First-principles data

OsBaNaH7 [P1] was studied in r2SCAN, where its net moment equals 0.00 μB per formula unit.
magnesium metasilicate (MgSiO3) [P-1] was studied in r2SCAN, where its magnetic moment per formula unit equals 0.00 μB.
CoV8 [I4/mmm] was studied in r2SCAN, where its total spin moment equals 0.49 μB/formula unit.
MnBiSbS4 [Cmc21] was studied in r2SCAN+rVV10, where its magnetic moment per formula unit equals 0.00 μB.
NiBaGe [Pnma] was studied in r2SCAN, where its total magnetic moment equals 0.00 μB/formula unit.
VPt3Se8 [P2/m] was studied in PBE (remark: another spin order may be lower), where its net magnetic moment per formula unit equals 1.52 μB.
CoMg2As2O8 [P-1] was studied in TASK (remark: another spin order may be lower), where its total spin moment per formula unit equals 3.00 μB.
Tl3CdICl4 [C2/m] was studied in r2SCAN+rVV10, where its total magnetic moment per formula unit equals 0.00 μB.
Within MS2, B27 iron monoboride is found to have a net moment of 1.19 μB per formula unit.
Pt6CoMn [P4/mmm] was studied in LDA (remark: other calculations of this phase find no net moment), where its magnetic moment equals 7.28 μB/formula unit.
SnHfPa2N4 [P4/mmm] was studied in r2SCAN, where its total magnetic moment per formula unit equals 0.00 μB.
Cu5Co [P2/m] was studied in LDA (remark: another spin order may be lower), where its magnetic moment equals 1.14 μB per formula unit.
Within r2SCAN+rVV10, LaCoAgSi2 [F222] (remark: another spin order may be lower) is found to have a net moment of 1.62 μB/formula unit.
Within r2SCAN, RbCdF3 [Cmmm] is found to have a total spin moment of 0.00 μB per formula unit.
Within PBEsol, TiNb4O5 [R-3m] is found to have a net moment of 0.00 μB per formula unit.
Within r2SCAN+D4, mercury(I) molybdate (Hg2MoO4) [I222] is found to have a magnetic moment per formula unit of 0.00 μB.
Ca7H12F2 [C2/m] was studied in r2SCAN, where its net magnetic moment per formula unit equals 0.00 μB.
Within PBE, CrLaSrO4 [I4mm] is found to have a magnetic moment of 0.00 μB/formula unit.
Zr2Se3S3 [Pm] was studied in r2SCAN+D4, where its net magnetic moment equals 0.00 μB per formula unit.
Ta2AlO6 [P42/mnm] was studied in PBE0, where its net magnetic moment equals 0.00 μB per formula unit.
Within r2SCAN, ZnInAlO4 [R3m] is found to have a total magnetic moment of 0.00 μB/formula unit.
TiMnSrN3 [C2/m] was studied in r2SCAN, where its magnetic moment equals 0.00 μB/formula unit.
Mn2Li5Ga [Pbam] was studied in PBEsol, where its magnetic moment equals 0.00 μB per formula unit.
Zn4CrHf [F-43m] was studied in r2SCAN, where its total magnetic moment per formula unit equals 2.00 μB.
WCu2S7 [Cm] was studied in r2SCAN+D4, where its net magnetic moment equals 0.00 μB/formula unit.
NiSnCl6 [P-31c] was studied in r2SCAN+U+rVV10, where its total spin moment per formula unit equals 0.00 μB.
TlRbH2S2 [I4/m] was studied in HSE06, where its magnetic moment per formula unit equals 0.00 μB.
FeMo3Hf2 [R-3m] was studied in PBEsol (remark: another spin order may be lower), where its net magnetic moment equals 1.08 μB/formula unit.
Within r2SCAN, TiRuIrAl [F-43m] is found to have a magnetic moment of 0.00 μB per formula unit.
Within r2SCAN, K2GeTeO6 [R3] is found to have a magnetic moment of 0.00 μB per formula unit.
Cd3Zn3NiMn [Amm2] was studied in rev-vdW-DF2 (remark: another spin order may be lower), where its net moment per formula unit equals 3.13 μB.
InCd2CuS4 [I-42m] was studied in PBEsol, where its net magnetic moment equals 0.00 μB per formula unit.